According to DFT (r2SCAN), trigonal IrRhRu4Li2 [P3m1, #156] has a formation energy of -0.03 eV per atom.